DFT results

r2SCAN+rVV10 run on Pb3Te2Cl2 (C2/m) finished: energy above the convex hull = 78 meV atom⁻¹, cohesive energy Ec = 3.25 eV per atom, crystal density = 6.42 g/cm3, SOC-corrected formation energy = -0.738 eV per atom
r2SCAN+rVV10 run on CsNaPdSb2 (Cmcm) finished: energy above the convex hull = 6 meV atom⁻¹, cohesive energy Ec = 2.95 eV per atom, crystal density = 5.35 g/cm3, SOC-corrected formation energy = -0.560 eV per atom
r2SCAN+rVV10 run on C18H13N5 (P-1) finished: energy above the convex hull = 294 meV atom⁻¹, cohesive energy Ec = 5.25 eV per atom, crystal density = 1.39 g/cm3
r2SCAN meta-GGA run on Cu2O2Tl (Imma) finished: energy above the convex hull = 0.0 meV atom⁻¹, cohesive energy Ec = 3.78 eV per atom, crystal density = 8.04 g/cm3, SOC-corrected formation energy = -0.649 eV per atom
r2SCAN+rVV10 run on La2S4Zn (Pnma) finished: energy above the convex hull = 95 meV atom⁻¹, cohesive energy Ec = 5.20 eV per atom, crystal density = 4.11 g/cm3
r2SCAN+rVV10 run on Ca5PbCl12 (C2/m) finished: energy above the convex hull = 41 meV atom⁻¹, cohesive energy Ec = 4.21 eV per atom, crystal density = 2.75 g/cm3, SOC-corrected formation energy = -2.526 eV per atom
r2SCAN+rVV10 run on O5Pb2Ru (I4mm) finished: energy above the convex hull = 116 meV atom⁻¹, cohesive energy Ec = 4.51 eV per atom, crystal density = 7.08 g/cm3, SOC-corrected formation energy = -1.052 eV per atom
r2SCAN meta-GGA run on cesium heptafluorotungstate(VI) (Pa-3) finished: energy above the convex hull = 0.0 meV atom⁻¹, cohesive energy Ec = 4.67 eV per atom, crystal density = 4.97 g/cm3, SOC-corrected formation energy = -3.015 eV per atom
r2SCAN meta-GGA run on KAgRe2O8 (C2/m) finished: energy above the convex hull = 48 meV atom⁻¹, cohesive energy Ec = 5.15 eV per atom, crystal density = 5.45 g/cm3, SOC-corrected formation energy = -1.674 eV per atom
r2SCAN meta-GGA run on BaCaGa (C2/m) finished: energy above the convex hull = 43 meV atom⁻¹, cohesive energy Ec = 2.65 eV per atom, crystal density = 3.79 g/cm3
r2SCAN+rVV10 run on BiSeBr (Pnma) finished: energy above the convex hull = 0.0 meV atom⁻¹, cohesive energy Ec = 2.88 eV per atom, crystal density = 6.84 g/cm3, SOC-corrected formation energy = -0.543 eV per atom [experiment: density 6.94 g/cm³ (298 K, X-ray)]
r2SCAN+U run on La2NaO6W (P21/c) finished: energy above the convex hull = 8 meV atom⁻¹, crystal density = 7.06 g/cm3
r2SCAN+U+rVV10 run on Br6K2Mo (I4/m) finished: energy above the convex hull = 0.0 meV atom⁻¹, crystal density = 3.96 g/cm3
r2SCAN+rVV10 run on Ag2Br2ClCu (Cmc21) finished: energy above the convex hull = 57 meV atom⁻¹, cohesive energy Ec = 2.90 eV per atom, crystal density = 5.80 g/cm3
r2SCAN meta-GGA run on AgO8ScW2 (P1) finished: energy above the convex hull = 50 meV atom⁻¹, cohesive energy Ec = 6.16 eV per atom, crystal density = 7.05 g/cm3, SOC-corrected formation energy = -2.350 eV per atom
r2SCAN+rVV10 run on C18H28Br2 (P-1) finished: energy above the convex hull = 65 meV atom⁻¹, cohesive energy Ec = 4.45 eV per atom, crystal density = 1.60 g/cm3